crystal  space group  method  result
GdInPd2  Fm-3m  DFT (PBEsol)  mean density of states in a window of roughly ±0.2 eV centred on EF 0.564 states/eV per atom; average Fermi velocity 6.103 10⁵ m/s; spin polarization near EF -2.00 %; highest spin moment of any atom 6.997 μB
Cd3SeTe2  P-3m1  r2SCAN meta-GGA  mean density of states in a window of roughly ±0.2 eV centred on EF 0.307 states/eV per atom